Calculated properties

VHf2ScC4 in P2/m, #10 (lattice fixed to that of ScHf2TaC4) was studied in r2SCAN, where its mean distance to the nearest neighbour equals 2.257 Å and its mean distance from the V site to its 6 nearest neighbours equals 2.232 Å.
Within r2SCAN, Al4ZrGeS10 in Amm2 (+1% biaxial strain in the (100) plane, other dimensions held) is found to have a mean distance to the nearest neighbour of 2.381 Å, a shortest distance from Ge to its first shell of neighbours of 2.282 Å and a longest distance from Ge to its first shell of neighbours of 2.559 Å.
NiPdSrSi5 in Imm2, #44 (lattice fixed to that of SrPdNiGa5) was studied in r2SCAN, where its mean distance to the nearest neighbour equals 2.477 Å and its mean distance from the Si site to its first shell of neighbours equals 2.647 Å.
The (100) facet of GaCu2BaS4 in I-42m, #121 (15.8 Å thick) was studied in r2SCAN, where its mean distance to the nearest neighbour equals 2.373 Å and its shortest distance between two atoms equals 2.200 Å.
orthorhombic-I HfO2 in Pbca, #61 (+2% strain along the [100] axis, no transverse cell relaxation) was studied in r2SCAN, where its mean distance to the nearest neighbour equals 2.079 Å, its shortest distance from Hf to its first shell of neighbours equals 2.042 Å and its longest distance from Hf to its first shell of neighbours equals 2.211 Å.
Within HSE06+D3, CBrAs in R3m, #160 ((0001) in-plane biaxial strain of -1.5%, no out-of-plane cell relaxation) is found to have a mean distance to the nearest neighbour of 1.698 Å, a shortest distance from As to its first shell of neighbours of 1.656 Å and a longest distance from As to its first shell of neighbours of 1.656 Å.
IrPtNiSi3 in R3m (on the lattice of CoPtNiSi3) was studied in r2SCAN, where its mean distance to the nearest neighbour equals 2.268 Å and its mean distance from the Ir site to its 8 nearest neighbours equals 2.462 Å.
InCo in Pm-3m, #221 (lattice fixed to that of RhIn) was studied in r2SCAN, where its mean distance to the nearest neighbour equals 2.775 Å and its mean distance from the Co site to its 8 nearest neighbours equals 2.775 Å.
Within r2SCAN, AlNiGe in F-43m, #216 (+2.4% strain along the [110] axis, no transverse cell relaxation) is found to have a mean distance to the nearest neighbour of 2.430 Å, a shortest distance from Ni to its first shell of neighbours of 2.429 Å and a longest distance from Ni to its first shell of neighbours of 2.451 Å.
SnHgCu2S3Te in Cm, #8 (shear strain of +3.6% between the [001] and [010] directions) was studied in PBEsol, where its mean distance to the nearest neighbour equals 2.370 Å, its shortest distance from S to its first shell of neighbours equals 2.257 Å and its longest distance from S to its first shell of neighbours equals 2.604 Å.
The (110) facet of CaRa2SeO6 in Fm-3m, #225 (5.9 Å thick) was studied in r2SCAN, where its mean distance to the nearest neighbour equals 2.038 Å, its distance between the film's outermost nuclei equals 5.042 Å and its shortest distance between two atoms equals 1.723 Å.
Within r2SCAN, the (001) facet of Sn3GaSc2 in I4_1/amd, #141 (7.5 Å thick) is found to have a mean distance to the nearest neighbour of 2.962 Å, a distance between the film's outermost nuclei of 5.628 Å and a shortest distance between two atoms of 2.938 Å.
C4Cl3CoO4Ge in R3, #146 (lattice fixed to that of C4Cl3CoO4Si) was studied in r2SCAN+D3(BJ), where its mean distance to the nearest neighbour equals 1.501 Å and its mean distance from the Ge site to its 4 nearest neighbours equals 2.200 Å.
The (110) facet of CoY3Te in P2_1/m, #11 (13.8 Å thick) was studied in PBEsol, where its mean distance to the nearest neighbour equals 2.739 Å, its distance between the film's outermost nuclei equals 13.14 Å and its shortest distance between two atoms equals 2.338 Å.
Within r2SCAN, the (010) surface of V4Cr3 in Cm (4.3 Å film) is found to have a mean distance to the nearest neighbour of 2.266 Å, a distance between the film's outermost nuclei of 2.804 Å and a shortest distance between two atoms of 2.028 Å.
Within r2SCAN, the (100) facet of GaCu7Si2 in I4/mmm, #139 (4.0 Å thick) is found to have a mean distance to the nearest neighbour of 2.349 Å, a distance between the film's outermost nuclei of 6.355 Å and a shortest distance between two atoms of 2.311 Å.
Within PBEsol, a (0001) slab of Ca (≈13 Å thick, Ca → Cd substitution at the outermost Ca sites) is found to have a mean distance to the nearest neighbour of 3.205 Å, a height between the outermost atoms of 7.757 Å and a distance from a replaced site to the nearest atom of the rest of the film of 3.205 Å.
AgCaTe2 in P4/mmm, #123 (lattice fixed to that of CaAgSe2) was studied in r2SCAN, where its mean distance to the nearest neighbour equals 2.866 Å and its mean distance from the Te site to its 6 nearest neighbours equals 2.868 Å.
Within PBEsol, Pd3Co in Pmmn, #59 (spin spiral with a rotation angle of 90°) is found to have a mean distance to the nearest neighbour of 2.656 Å.
Within r2SCAN, the (0001) facet of Ru in R-3m, #166 (17.1 Å thick) is found to have a mean distance to the nearest neighbour of 2.595 Å, a distance between the film's outermost nuclei of 14.83 Å and a shortest distance between two atoms of 2.554 Å.
Within r2SCAN, the (100) surface of Sr2CuOsO6 in I4/m (10.7 Å film) is found to have a mean distance to the nearest neighbour of 1.980 Å, a distance between the film's outermost nuclei of 11.12 Å and a shortest distance between two atoms of 1.712 Å.
Within r2SCAN, KCdSbCl6 in P312 (-3% biaxial strain in the (0001) plane, other dimensions held) is found to have a mean distance to the nearest neighbour of 2.669 Å, a shortest distance from Cl to its first shell of neighbours of 2.616 Å and a longest distance from Cl to its first shell of neighbours of 2.651 Å.
Y4Se3O4 in Amm2 (on the lattice of La4Se3O4) was studied in HSE06, where its mean distance to the nearest neighbour equals 2.425 Å and its mean distance from the Y site to its 4 nearest neighbours equals 2.332 Å.
Within r2SCAN+D3(BJ), In2Se5S in P1 (+2% uniaxial strain along [001], other dimensions held) is found to have a mean distance to the nearest neighbour of 2.433 Å, a shortest distance from In to its first shell of neighbours of 2.485 Å and a longest distance from In to its first shell of neighbours of 2.662 Å.